dolomite-type BaB2SnO6, -1.5% biaxial strain in the (0001) plane, other dimensions held
functional: HSE06+BSE
binding energy of the lowest Q = 0 exciton: 0.960 eV
RI at 589 nm (incl. excitons): 1.848

MgSiO3 (Ibam, #72)
functional: G0W0+BSE
binding energy of the lowest Q = 0 exciton: 1.188 eV
photon energy of the first optically allowed exciton resonance: 6.733 eV
RI at 589 nm (incl. excitons): 1.528
observed: MgSiO3 (clinoenstatite, P21/c): refractive index 1.654 (at 589 nm)

SrBi2Sc2O7 (R32, #155)
functional: HSE06+BSE
binding energy of the lowest Q = 0 exciton: 0.820 eV
photon energy of the first optically allowed exciton resonance: 3.966 eV
RI at 589 nm (incl. excitons): 2.091

IF5 (Cmc2_1, #36)
functional: HSE06+BSE
binding energy of the lowest Q = 0 exciton: 2.920 eV
photon energy of the first optically allowed exciton resonance: 3.694 eV
RI at 589 nm (incl. excitons): 1.607

Na3TeO3F3 (R3)
functional: HSE06+BSE
binding energy of the lowest Q = 0 exciton: 2.743 eV
photon energy of the first optically allowed exciton resonance: 2.745 eV

CsRbH2Cl4 (I422, #97)
functional: HSE06+BSE
binding energy of the lowest Q = 0 exciton: 0.999 eV
photon energy of the first optically allowed exciton resonance: 5.692 eV
RI at 589 nm (incl. excitons): 1.753

AuAsO4 (C2/c, #15)
functional: HSE06+BSE
binding energy of the lowest Q = 0 exciton: 1.910 eV

C2ClNO (P-1), at 1.5 GPa
functional: HSE06+BSE
binding energy of the lowest Q = 0 exciton: 3.515 eV
photon energy of the first optically allowed exciton resonance: 3.676 eV

Al2SeSCl2 (Pm), +2.4% uniaxial strain along [010]
functional: G0W0+BSE
binding energy of the lowest Q = 0 exciton: 0.547 eV
photon energy of the first optically allowed exciton resonance: 5.329 eV
R at 589 nm: 11.00 %
index of refraction at 589 nm: 1.992

CdZrSi2O7 (C2, #5)
functional: G0W0+BSE
binding energy of the lowest Q = 0 exciton: 0.614 eV
photon energy of the first optically allowed exciton resonance: 5.902 eV
R at 589 nm: 8.887 %
index of refraction at 589 nm: 1.849

wurtzite BeO, -2.25% uniaxial strain along [0001]
functional: HSE06+BSE
binding energy of the lowest Q = 0 exciton: 0.665 eV
photon energy of the first optically allowed exciton resonance: 8.935 eV
RI at 589 nm (incl. excitons): 1.790
observed: unstrained BeO (P63mc): refractive index 1.73; unstrained BeO (wurtzite, P63mc): exciton binding energy 175 meV

SrZn2F6 (C2/m, #12), +1.2% biaxial strain in the (001) plane
functional: HSE06+BSE
binding energy of the lowest Q = 0 exciton: 1.896 eV
photon energy of the first optically allowed exciton resonance: 5.590 eV
RI at 589 nm (incl. excitons): 1.524

Na2SnTeO6 (R3), +1% uniaxial strain along [0001]
functional: HSE06+BSE
binding energy of the lowest Q = 0 exciton: 0.873 eV
RI at 589 nm (incl. excitons): 1.905

GeClF3 (Cmc2_1, #36), at 3 GPa
functional: HSE06+BSE
binding energy of the lowest Q = 0 exciton: 2.268 eV
photon energy of the first optically allowed exciton resonance: 5.315 eV
RI at 589 nm (incl. excitons): 1.609

NaScAs2O7 (C2, #5)
functional: HSE06+BSE
binding energy of the lowest Q = 0 exciton: 1.040 eV
photon energy of the first optically allowed exciton resonance: 4.810 eV
RI at 589 nm (incl. excitons): 1.875

Si2S3O (C2, #5)
functional: HSE06+BSE
binding energy of the lowest Q = 0 exciton: 0.463 eV
RI at 589 nm (incl. excitons): 2.281

BiNO2F6 (Cmmm, #65)
functional: HSE06+BSE
binding energy of the lowest Q = 0 exciton: 3.329 eV
photon energy of the first optically allowed exciton resonance: 2.751 eV

Na4H2O2BrCl (Pm, #6), -2% uniaxial strain along [010]
functional: HSE06+BSE
binding energy of the lowest Q = 0 exciton: 0.789 eV
photon energy of the first optically allowed exciton resonance: 3.972 eV
RI at 589 nm (incl. excitons): 1.769

C8H10N2O6 (P1, #1), at 3 GPa
functional: G0W0+BSE
binding energy of the lowest Q = 0 exciton: 1.598 eV
photon energy of the first optically allowed exciton resonance: 4.506 eV
RI at 589 nm (incl. excitons): 1.687

K2HSBr (P21/m)
functional: HSE06+BSE
binding energy of the lowest Q = 0 exciton: 1.000 eV
photon energy of the first optically allowed exciton resonance: 3.546 eV
RI at 589 nm (incl. excitons): 1.867

Sb7O5F11 (C2)
functional: G0W0+BSE
binding energy of the lowest Q = 0 exciton: 0.744 eV
photon energy of the first optically allowed exciton resonance: 5.149 eV
RI at 589 nm (incl. excitons): 2.028

Ca2NCl (P63/mmc)
functional: G0W0+BSE
binding energy of the lowest Q = 0 exciton: 0.721 eV
photon energy of the first optically allowed exciton resonance: 3.175 eV
RI at 589 nm (incl. excitons): 2.226

CS2 (P4_2/mnm, #136), at 1 GPa
functional: HSE06+BSE
binding energy of the lowest Q = 0 exciton: 1.645 eV
photon energy of the first optically allowed exciton resonance: 1.996 eV

Li2ZrF6 (P-31m)
functional: HSE06+BSE
binding energy of the lowest Q = 0 exciton: 3.251 eV
photon energy of the first optically allowed exciton resonance: 6.483 eV
RI at 589 nm (incl. excitons): 1.594